First-principles data

tetragonal AlInP2(112) [zincblende (110)]/zircon-type HfSiO4(101) was studied in r²SCAN+rVV10 with HSE06 band edges, where its ΔEv (film relative to the substrate) equals 2.72 eV and its ΔEc (film relative to the substrate) equals -2.38 eV.
Within r²SCAN+rVV10 with HSE06 band edges, Cmce LaOS(111) on I4122 CdAs2(100) is found to have a ΔEv (film relative to the substrate) of -0.04 eV and a ΔEc (film relative to the substrate) of 1.56 eV.
Fd-3m MgSc2S4(100) on Fm-3m CaO(100) was studied in r²SCAN+rVV10 with HSE06 band edges, where its ΔEv (film relative to the substrate) equals 0.07 eV and its ΔEc (film relative to the substrate) equals -2.63 eV.
rhombohedral MgCN2(01-12)/rhombohedral NiTiO3(10-11) was studied in r²SCAN+rVV10 with HSE06 band edges, where its ΔEv (film relative to the substrate) equals 0.19 eV and its ΔEc (film relative to the substrate) equals 1.05 eV.